First-principles data

Task: estimate the DFT-LDA result for Fe₆BSi₂ in P-62m.
Answer: total spin moment 11.56 μB/formula unit

Q: What does LAK give for CrRhNi2 in F222 (remark: another spin order may be lower)?
A: The magnetic moment is 1.12 μB per formula unit.

Task: estimate the r²SCAN+rVV10 result for CdBeSe₂ in P-4m2.
Answer: total magnetic moment 0.00 μB/formula unit

Task: estimate the hybrid DFT (HSE06) result for Sc₃InN₂ in P6₃/mmc.
Answer: total magnetic moment 0.00 μB per formula unit

Task: estimate the HSE06+D3(BJ) result for VPtS4 in C2/m (remark: another spin order may be lower).
Answer: net magnetic moment 1.02 μB/formula unit

Task: estimate the r²SCAN+rVV10 result for RbMgMnTe₃ in P2₁/m.
Answer: magnetic moment 0.00 μB per formula unit

Task: estimate the DFT (r2SCAN) result for Fe₅Pt₂PdNi₂ in P4/mmm (remark: another spin order may be lower).
Answer: net magnetic moment 17.37 μB/formula unit

Task: estimate the r²SCAN+U result for Ba₃Ni₂TaO₉ in Cm.
Answer: total spin moment 3.0 μB per formula unit

Q: What does DFT (r2SCAN) give for Ca₇TiIr₁₆O₄₈ in C2/m (remark: the magnetic order is undecided)?
A: The magnetic moment per formula unit is 0.00 μB.

Task: estimate the DFT (r2SCAN) result for MgNi₄Si in Cmmm.
Answer: magnetic moment per formula unit 0.00 μB

Task: estimate the PBE+U result for perovskite KVF₃ in Pm-3m (remark: not the ground state).
Answer: magnetic moment 3.0 μB per formula unit

Task: estimate the DFT (r2SCAN) result for BaCu₂S₂ in P4₂/m.
Answer: total magnetic moment 0.00 μB per formula unit

Task: estimate the DFT (r2SCAN) result for Fe₃MnSiO₇ in P6₃.
Answer: total spin moment 0.00 μB per formula unit

Task: estimate the hybrid DFT (HSE06) result for Ge₂SiO₆ in P4₂/mnm.
Answer: magnetic moment per formula unit 0.00 μB

Task: estimate the hybrid DFT (HSE06) result for CaBi₂Ta₂O₉ in I4/mmm.
Answer: magnetic moment 0.00 μB per formula unit

Q: What does DFT (r2SCAN) give for YZr₅N₆ in P-3m1?
A: The total magnetization per formula unit is 0.00 μB.

Q: What does DFT (PBE) give for Tl₂HfI₆ in Fm-3m?
A: The magnetic moment is 0.00 μB/formula unit.

Task: estimate the DFT (r2SCAN) result for Lu₂Zr₄SnSb₂ in I4/mmm.
Answer: total magnetic moment 0.00 μB per formula unit

Task: estimate the DFT (r2SCAN) result for Sr2SiS4 in P21/m.
Answer: net magnetic moment 0.00 μB per formula unit

Q: What does DFT (PBE) give for MoFeCo2P2 in P-62m (remark: another spin order may be lower)?
A: The total magnetic moment per formula unit is 2.62 μB.

Task: estimate the DFT (PBE) result for FeRhNiAl in Pmmm (remark: another spin order may be lower).
Answer: total spin moment 3.70 μB/formula unit

Task: estimate the DFT (PBEsol) result for C15 PuNi2 in Fd-3m (remark: other calculations of this phase find no net moment).
Answer: total magnetic moment 5.05 μB per formula unit

Task: estimate the DFT (r2SCAN) result for Rh₇As₅Se₁₁ in R3.
Answer: magnetic moment 0.00 μB per formula unit

Task: estimate the DFT (r2SCAN) result for HfCo₂Cu in P4/mmm.
Answer: net moment 0.87 μB/formula unit